{"formula": "hexagonal CsMo3S3", "sg": "P63/m", "xc": "r²SCAN with spin–orbit coupling", "remark": "The undoped crystal's own electrons and holes change the coefficient by 10 μV/K or more up to 10²⁰ per cm³ at 300 K, up to 10²⁰ at 600 K and up to 10²⁰ at 900 K, and the second set's often at heavier doping and lower temperature too. Those values, of which some even have their sign reversed, hang on the gap, and on giving electrons and holes the same relaxation time. r2SCAN usually makes a gap too narrow. HSE06 gives these bands a gap of 0.02 eV", "intrinsic electrical conductivity divided by the relaxation time at 300 K [×10¹⁸ per Ω m s]": 58, "intrinsic electrical conductivity divided by the relaxation time at 600 K [×10¹⁸ per Ω m s]": 68, "intrinsic electrical conductivity divided by the relaxation time at 900 K [×10¹⁸ per Ω m s]": 70}
{"formula": "monoclinic Cu3AsSe3S", "sg": "Cm", "xc": "r²SCAN with spin–orbit coupling", "remark": "The undoped crystal's own electrons and holes change the coefficient by 10 μV/K or more up to 10²¹ per cm³ at 300 K, up to 10²¹ at 600 K and up to 10²¹ at 900 K, and the second set's often at heavier doping and lower temperature too. Those values hang on the overlap, and on giving electrons and holes the same relaxation time. r2SCAN can close a real gap. HSE06 gives these bands no gap", "intrinsic electrical conductivity divided by the relaxation time at 300 K [×10¹⁸ per Ω m s]": 48, "intrinsic electrical conductivity divided by the relaxation time at 600 K [×10¹⁸ per Ω m s]": 51, "intrinsic electrical conductivity divided by the relaxation time at 900 K [×10¹⁸ per Ω m s]": 57}
{"formula": "inverse perovskite Sr3SbN", "xc": "HSE06 with spin–orbit coupling", "intrinsic electrical conductivity divided by the relaxation time at 600 K [×10¹⁸ per Ω m s]": 0.0010, "intrinsic electrical conductivity divided by the relaxation time at 900 K [×10¹⁸ per Ω m s]": 0.030}
{"formula": "monoclinic IrSb2", "sg": "P21/c", "xc": "r²SCAN with spin–orbit coupling", "remark": "The undoped crystal's own electrons and holes change the coefficient by 10 μV/K or more up to 10¹⁸ per cm³ at 600 K and up to 10¹⁹ at 900 K, and the second set's often at heavier doping and lower temperature too. Those values hang on the gap, and on giving electrons and holes the same relaxation time. HSE06 gives these bands a gap of 0.81 eV", "intrinsic electrical conductivity divided by the relaxation time at 300 K [×10¹⁸ per Ω m s]": 5.9e-05, "intrinsic electrical conductivity divided by the relaxation time at 600 K [×10¹⁸ per Ω m s]": 0.057, "intrinsic electrical conductivity divided by the relaxation time at 900 K [×10¹⁸ per Ω m s]": 0.69}
{"formula": "Cd4Te3Se", "sg": "Pmm2", "xc": "HSE06 with spin–orbit coupling", "undoped electrical conductivity over relaxation time along the a axis at 600 K [×10¹⁸ per Ω m s]": 4.1e-05, "undoped electrical conductivity over relaxation time along the a axis at 900 K [×10¹⁸ per Ω m s]": 0.0033, "intrinsic electrical conductivity in the b direction divided by the relaxation time at 600 K [×10¹⁸ per Ω m s]": 3.5e-05, "intrinsic electrical conductivity in the b direction divided by the relaxation time at 900 K [×10¹⁸ per Ω m s]": 0.0029, "intrinsic c-axis conductivity per unit relaxation time (σ_c/τ) at T = 600 K [×10¹⁸ per Ω m s]": 3.8e-05, "intrinsic c-axis conductivity per unit relaxation time (σ_c/τ) at T = 900 K [×10¹⁸ per Ω m s]": 0.0031}
{"formula": "Cu2CdGeTeS3", "sg": "Cm", "xc": "r²SCAN with spin–orbit coupling", "remark": "The undoped crystal's own electrons and holes change the coefficient by 10 μV/K or more up to 10¹⁸ per cm³ at 600 K and up to 10¹⁹ at 900 K, and the second set's often at heavier doping and lower temperature too. Those values, of which some even have their sign reversed, hang on the gap, and on giving electrons and holes the same relaxation time. r2SCAN usually makes a gap too narrow. HSE06 gives these bands a gap of 1.17 eV", "intrinsic electrical conductivity divided by the relaxation time at 300 K [×10¹⁸ per Ω m s]": 0.00011, "intrinsic electrical conductivity divided by the relaxation time at 600 K [×10¹⁸ per Ω m s]": 0.041, "intrinsic electrical conductivity divided by the relaxation time at 900 K [×10¹⁸ per Ω m s]": 0.37}
{"formula": "chalcopyrite copper indium diselenide", "xc": "r²SCAN with spin–orbit coupling", "remark": "The undoped crystal's own electrons and holes change the coefficient by 10 μV/K or more up to 10¹⁹ per cm³ at 300 K, up to 10²⁰ at 600 K and up to 10²⁰ at 900 K, and the second set's often at heavier doping and lower temperature too. Those values, of which some even have their sign reversed, hang on the gap, and on giving electrons and holes the same relaxation time. r2SCAN can close a real gap", "intrinsic electrical conductivity divided by the relaxation time at 300 K [×10¹⁸ per Ω m s]": 0.45, "intrinsic electrical conductivity divided by the relaxation time at 600 K [×10¹⁸ per Ω m s]": 1.3, "intrinsic electrical conductivity divided by the relaxation time at 900 K [×10¹⁸ per Ω m s]": 2.7}
{"formula": "monoclinic PbSe3", "sg": "P21/m", "xc": "r²SCAN with spin–orbit coupling", "remark": "The undoped crystal's own electrons and holes change the coefficient by 10 μV/K or more up to 10¹⁸ per cm³ at 300 K, up to 10¹⁹ at 600 K and up to 10²⁰ at 900 K, and the second set's often at heavier doping and lower temperature too. Those values hang on the gap, and on giving electrons and holes the same relaxation time. r2SCAN usually makes a gap too narrow. HSE06 gives these bands a gap of 0.39 eV", "smallest principal value of intrinsic σ/τ at 300 K [×10¹⁸ per Ω m s]": 0.020, "smallest principal value of intrinsic σ/τ at 600 K [×10¹⁸ per Ω m s]": 0.60, "smallest principal value of intrinsic σ/τ at 900 K [×10¹⁸ per Ω m s]": 2.1}
{"formula": "monoclinic K2Ag4S3", "sg": "C2/m", "xc": "r²SCAN with spin–orbit coupling", "remark": "The undoped crystal's own electrons and holes change the coefficient by 10 μV/K or more up to 10¹⁹ per cm³ at 600 K and up to 10¹⁹ at 900 K, and the second set's often at heavier doping and lower temperature too. Those values hang on the gap, and on giving electrons and holes the same relaxation time. r2SCAN usually makes a gap too narrow. HSE06 gives these bands a gap of 0.88 eV", "intrinsic electrical conductivity divided by the relaxation time at 300 K [×10¹⁸ per Ω m s]": 0.0011, "intrinsic electrical conductivity divided by the relaxation time at 600 K [×10¹⁸ per Ω m s]": 0.10, "intrinsic electrical conductivity divided by the relaxation time at 900 K [×10¹⁸ per Ω m s]": 0.57}
{"formula": "orthorhombic ScRhSi2", "sg": "Pnma", "xc": "r²SCAN with spin–orbit coupling", "remark": "The undoped crystal's own electrons and holes change the coefficient by 10 μV/K or more up to 10²¹ per cm³ at 300 K, up to 10²¹ at 600 K and up to 10²¹ at 900 K, and the second set's often at heavier doping and lower temperature too. Those values hang on the overlap, and on giving electrons and holes the same relaxation time. HSE06 gives these bands no gap", "intrinsic electrical conductivity divided by the relaxation time at 300 K [×10¹⁸ per Ω m s]": 120, "intrinsic electrical conductivity divided by the relaxation time at 600 K [×10¹⁸ per Ω m s]": 120, "intrinsic electrical conductivity divided by the relaxation time at 900 K [×10¹⁸ per Ω m s]": 120}
{"formula": "Ag2CdSiSe2S2", "sg": "C2", "xc": "r²SCAN with spin–orbit coupling", "remark": "The undoped crystal's own electrons and holes change the coefficient by 10 μV/K or more up to 10¹⁸ per cm³ at 900 K, and the second set's often at heavier doping and lower temperature too. Those values hang on the gap, and on giving electrons and holes the same relaxation time. r2SCAN usually makes a gap too narrow. HSE06 gives these bands a gap of 1.70 eV", "intrinsic electrical conductivity divided by the relaxation time at 600 K [×10¹⁸ per Ω m s]": 0.00016, "intrinsic electrical conductivity divided by the relaxation time at 900 K [×10¹⁸ per Ω m s]": 0.0097}
{"formula": "hexagonal CaMgGe", "sg": "P-62m", "xc": "HSE06 with spin–orbit coupling", "undoped electrical conductivity over relaxation time along the a axis at 300 K [×10¹⁸ per Ω m s]": 0.0039, "undoped electrical conductivity over relaxation time along the a axis at 600 K [×10¹⁸ per Ω m s]": 0.11, "undoped electrical conductivity over relaxation time along the a axis at 900 K [×10¹⁸ per Ω m s]": 0.48, "intrinsic c-axis conductivity per unit relaxation time (σ_c/τ) at T = 300 K [×10¹⁸ per Ω m s]": 0.0096, "intrinsic c-axis conductivity per unit relaxation time (σ_c/τ) at T = 600 K [×10¹⁸ per Ω m s]": 0.34, "intrinsic c-axis conductivity per unit relaxation time (σ_c/τ) at T = 900 K [×10¹⁸ per Ω m s]": 1.6}
{"formula": "orthorhombic Cs2PdSb2", "sg": "Cmcm", "xc": "r²SCAN with spin–orbit coupling", "remark": "The undoped crystal's own electrons and holes change the coefficient by 10 μV/K or more up to 10¹⁹ per cm³ at 900 K, and the second set's often at heavier doping and lower temperature too. Those values, of which some even have their sign reversed, hang on the gap, and on giving electrons and holes the same relaxation time. HSE06 gives these bands a gap of 1.23 eV", "undoped electrical conductivity over relaxation time along the a axis at 600 K [×10¹⁸ per Ω m s]": 0.0027, "undoped electrical conductivity over relaxation time along the a axis at 900 K [×10¹⁸ per Ω m s]": 0.097, "intrinsic electrical conductivity in the b direction divided by the relaxation time at 600 K [×10¹⁸ per Ω m s]": 0.00060, "intrinsic electrical conductivity in the b direction divided by the relaxation time at 900 K [×10¹⁸ per Ω m s]": 0.020, "intrinsic c-axis conductivity per unit relaxation time (σ_c/τ) at T = 600 K [×10¹⁸ per Ω m s]": 0.0018, "intrinsic c-axis conductivity per unit relaxation time (σ_c/τ) at T = 900 K [×10¹⁸ per Ω m s]": 0.062}
{"formula": "orthorhombic Bi4O4Se3", "sg": "Amm2", "xc": "r²SCAN with spin–orbit coupling", "remark": "The undoped crystal's own electrons and holes change the coefficient by 10 μV/K or more up to 10¹⁹ per cm³ at 600 K and up to 10¹⁹ at 900 K, and the second set's often at heavier doping and lower temperature too. Those values hang on the gap, and on giving electrons and holes the same relaxation time. r2SCAN usually makes a gap too narrow. HSE06 gives these bands a gap of 0.71 eV", "undoped electrical conductivity over relaxation time along the a axis at 300 K [×10¹⁸ per Ω m s]": 0.0012, "undoped electrical conductivity over relaxation time along the a axis at 600 K [×10¹⁸ per Ω m s]": 0.12, "undoped electrical conductivity over relaxation time along the a axis at 900 K [×10¹⁸ per Ω m s]": 0.69, "intrinsic electrical conductivity in the b direction divided by the relaxation time at 300 K [×10¹⁸ per Ω m s]": 0.0025, "intrinsic electrical conductivity in the b direction divided by the relaxation time at 600 K [×10¹⁸ per Ω m s]": 0.27, "intrinsic electrical conductivity in the b direction divided by the relaxation time at 900 K [×10¹⁸ per Ω m s]": 1.6}
{"formula": "orthorhombic BaPd", "sg": "Cmcm", "xc": "r²SCAN with spin–orbit coupling", "remark": "The undoped crystal's own electrons and holes change the coefficient by 10 μV/K or more up to 10²⁰ per cm³ at 300 K, up to 10²¹ at 600 K and up to 10²¹ at 900 K, and the second set's often at heavier doping and lower temperature too. Those values hang on the overlap, and on giving electrons and holes the same relaxation time", "undoped electrical conductivity over relaxation time along the a axis at 300 K [×10¹⁸ per Ω m s]": 30, "undoped electrical conductivity over relaxation time along the a axis at 600 K [×10¹⁸ per Ω m s]": 38, "undoped electrical conductivity over relaxation time along the a axis at 900 K [×10¹⁸ per Ω m s]": 50, "intrinsic electrical conductivity in the b direction divided by the relaxation time at 300 K [×10¹⁸ per Ω m s]": 37, "intrinsic electrical conductivity in the b direction divided by the relaxation time at 600 K [×10¹⁸ per Ω m s]": 42, "intrinsic electrical conductivity in the b direction divided by the relaxation time at 900 K [×10¹⁸ per Ω m s]": 50}
{"formula": "hexagonal sodium bismuthide", "sg": "P63/mmc", "xc": "HSE06 with spin–orbit coupling", "undoped electrical conductivity over relaxation time along the a axis at 300 K [×10¹⁸ per Ω m s]": 0.80, "undoped electrical conductivity over relaxation time along the a axis at 600 K [×10¹⁸ per Ω m s]": 2.1, "undoped electrical conductivity over relaxation time along the a axis at 900 K [×10¹⁸ per Ω m s]": 3.6, "intrinsic c-axis conductivity per unit relaxation time (σ_c/τ) at T = 300 K [×10¹⁸ per Ω m s]": 0.34, "intrinsic c-axis conductivity per unit relaxation time (σ_c/τ) at T = 600 K [×10¹⁸ per Ω m s]": 1.3, "intrinsic c-axis conductivity per unit relaxation time (σ_c/τ) at T = 900 K [×10¹⁸ per Ω m s]": 2.6}